* InGa₇(BF₄)₈ in No. 121: r²SCAN magnetic moment 0.00 μB/formula unit